| Crystal | Space group | System | Theory | VBM depth below vacuum [eV] |
|---|---|---|---|---|
| Ba3In4O9 | R32, #155 | (02-27) surface, terminated by BaIn2O3 (out of Ba3In4O7) over O, from the bulk band edges | hybrid DFT (HSE06) | 5.46 |
| Ge2Si5C | Cm | (010) surface, 7.3 Å film | DFT (r2SCAN) | 4.91 |
| Tl2PbO4 | Fd-3m, #227 | (1 1 1) surface | DFT (r2SCAN) | 4.92 |
| ZnInGeAs3 | Cm, #8 | (0 1 0) surface, t_film = 6.1 Å | hybrid DFT (HSE06) | 5.31 |
| Pb5S2I6 | C2/m, #12 | sheet, 1L | HSE12s | 6.43 |
| ZrO2 | C2/m | (010) surface, 11.8 Å film | hybrid DFT (HSE06) | 7.51 |
| Na2CuP2O7 | C2/c | (100) surface, ending in Na over O, from the bulk band edges | hybrid DFT (HSE06) | 6.68 |
| Na(H3PO4)(H2PO4) | P2_1/c, #14 | (0 0 1) surface, terminated by H (out of HO2) over O (out of PO), H, O, P (out of PO), 2 O (out of HO2) and HO2, from the bulk band edges | hybrid DFT (HSE06) | 8.30 |
| LaZnB5O10 | P21/c | (10-2) surface, ending in LaO over BO, from the bulk band edges | DFT (r2SCAN) | 6.02 |
| LaZn3As3 | Pnma | (100) surface | DFT (r2SCAN) | 4.58 |
| K2TeO3 | P-3, #147 | (0001) surface | r2SCAN+rVV10 | 4.23 |
| La2TiVO6 | P2_1/c, #14 | (1 1 -3) surface | r2SCAN+U | 3.52 |
| NaGdO2 | I4_1/amd, #141 | (1 0 0) surface, terminated by NaGdO2 over NaGdO2, from the bulk band edges | hybrid DFT (HSE06) | 5.29 |
| YPtSb | F-43m | (100) surface, ending in half a plane of Pt over YSb, from the bulk band edges | hybrid DFT (HSE06) | 3.89 |
| AgZnAsO4 | I-4 | (100) surface, 7.5 Å film | DFT (LDA) | 6.92 |
| beta-MgMoO4 | - | (0 0 1) surface, terminated by 2 O over Mg (out of MgO) and 2 O, from the bulk band edges | hybrid DFT (HSE06) | 8.70 |
| Sr8RhZr7O24 | P-1, #2 | (0 2 -1) surface | DFT (r2SCAN) | 4.05 |
| C3H8Cl5N2NaO2Os | P-1, #2 | (1 0 0) surface, terminated by Cl (out of H2ClO) over H2O (out of H2ClO) and Cl, from the bulk band edges | hybrid DFT (HSE06) | 7.15 |
| Tl4S3 | P2_1/c, #14 | (1 1 0) surface, terminated by 3 Tl over TlS2, from the bulk band edges | r2SCAN+rVV10 | 4.65 |
| BiSe2 | C2/m | sheet, 3 layers | HSEsol+SOC | 5.20 |
| Ge4SeS3 | P-1, #2 | (0 0 1) surface | r2SCAN+rVV10 | 5.06 |
| Y2SiI2 | R-3m | (0001) surface | r2SCAN+D4 | 4.75 |
| SrCo2(PO4)2 | P-1, #2 | (0 1 0) surface, terminated by O over Co, from the bulk band edges | hybrid DFT (HSE06) | 7.03 |
| ScTeI | Pmmn, #59 | sheet, 3 monolayers | mTASK | 5.54 |
| Ba2Cu(PO4)2 | C2/m | (100) surface, ending in half a plane of Cu over O, from the bulk band edges | DFT (r2SCAN) | 6.42 |
| Mg2CdO3 | P-3m1 | (10-12) surface, ending in Mg2CdO3 over Mg2CdO3, from the bulk band edges | DFT (r2SCAN) | 5.23 |
| SrSiTeO6 | P312 | (11-20) surface, ending in O over O and O, from the bulk band edges | DFT (r2SCAN) | 8.00 |
| LiB6C | Amm2, #38 | (0 1 1) surface, terminated by B over 2 B and Li, from the bulk band edges | hybrid DFT (HSE06) | 6.07 |
| K4Na2Si6O15 | C2/c, #15 | (1 0 0) surface, terminated by a half-occupied layer of K over O, from the bulk band edges | hybrid DFT (HSE06) | 6.07 |
| NaZnSnBi | P2_12_12_1, #19 | (1 1 0) surface | DFT (r2SCAN) | 3.88 |
| Pb4SSe3 | C2/m, #12 | (0 1 0) surface, t_film = 10.7 Å | DFT (PBEsol) | 4.48 |
| W2SeS3 | P-6m2 | (0001) surface, ending in S over W, S, S, W, S and S, from the bulk band edges | hybrid DFT (HSE06) | 5.42 |